DFT results

With r²SCAN, we obtain for BiInPd2Zr2 (space group I-42d, no. 122) (at 600 K) a κL of 3.7 W/mK, a lattice thermal conductivity κ_pure of isotopically pure material of 3.8 W/mK, a lattice thermal conductivity at a grain size of 100 nm of 2.3 W/mK, a lattice thermal diffusivity of 2.0 mm²/s, an isochoric heat capacity per unit volume of 1.86 MJ/(m³ K) and a mode-heat-capacity-weighted average anharmonic linewidth as a percentage of frequency of 1.4.
Calculations on Cu2Ca3O5 (space group Immm, no. 71) (at 300 K) with r²SCAN yield a κL of 7.8 W/mK, a lattice thermal conductivity κ_pure of isotopically pure material of 7.8 W/mK, a lattice thermal conductivity at a grain size of 100 nm of 6.0 W/mK, a lattice thermal diffusivity of 2.7 mm²/s, an isochoric heat capacity per unit volume of 2.84 MJ/(m³ K) and a mode-heat-capacity-weighted average anharmonic linewidth as a percentage of frequency of 2.4.
With r²SCAN, we obtain for SrLi4P2 (space group R-3m, no. 166) (at 300 K) a κL of 3.7 W/mK, a lattice thermal conductivity κ_pure of isotopically pure material of 3.8 W/mK, a lattice thermal conductivity at a grain size of 100 nm of 2.6 W/mK, a lattice thermal diffusivity of 1.9 mm²/s, an isochoric heat capacity per unit volume of 1.99 MJ/(m³ K) and a mode-heat-capacity-weighted average anharmonic linewidth as a percentage of frequency of 2.3.
Calculations on Pt3CdO6 (space group Cmmm, no. 65) (at 300 K) with r²SCAN yield a κL of 42 W/mK, a lattice thermal conductivity κ_pure of isotopically pure material of 43 W/mK, a lattice thermal conductivity at a grain size of 100 nm of 17 W/mK, a lattice thermal diffusivity of 16 mm²/s, an isochoric heat capacity per unit volume of 2.61 MJ/(m³ K) and a mode-heat-capacity-weighted average anharmonic linewidth as a percentage of frequency of 0.47.
Calculations on AgSe3I (space group Pmna, no. 53) (at 300 K) with r2SCAN+rVV10 yield a κL of 0.46 W/mK, a lattice thermal conductivity κ_pure of isotopically pure material of 0.46 W/mK, a lattice thermal conductivity at a grain size of 100 nm of 0.37 W/mK, a lattice thermal diffusivity of 0.33 mm²/s, an isochoric heat capacity per unit volume of 1.40 MJ/(m³ K) and a mode-heat-capacity-weighted average anharmonic linewidth as a percentage of frequency of 6.3.
With r2SCAN+rVV10, we obtain for Ba2SiS4 (space group Pnma) (at 300 K) a κL of 0.53 W/mK, a lattice thermal conductivity κ_pure of isotopically pure material of 0.54 W/mK, a lattice thermal conductivity at a grain size of 100 nm of 0.48 W/mK, a lattice thermal diffusivity of 0.37 mm²/s, an isochoric heat capacity per unit volume of 1.43 MJ/(m³ K) and a mode-heat-capacity-weighted average anharmonic linewidth as a percentage of frequency of 6.4.
Calculations on Sc2Te3 (space group R-3, no. 148) (at 600 K) with r2SCAN+rVV10 yield a κL of 1.7 W/mK, a lattice thermal conductivity κ_pure of isotopically pure material of 1.8 W/mK, a lattice thermal conductivity at a grain size of 100 nm of 1.3 W/mK, a lattice thermal diffusivity of 1.3 mm²/s, an isochoric heat capacity per unit volume of 1.37 MJ/(m³ K) and a mode-heat-capacity-weighted average anharmonic linewidth as a percentage of frequency of 3.7.
With r²SCAN, we obtain for PtK2C2 (space group P-3m1, no. 164) (at 300 K) an a-axis phonon thermal conductivity κph of 2.3 W/mK, a κL,b of 2.3 W/mK and a lattice thermal conductivity along the c axis of 21 W/mK.